DFT results

r2SCAN+U gives CaLaCr2O6 (space group Pmn21) a unit cell volume (Z = 2) of 223.0 Å³.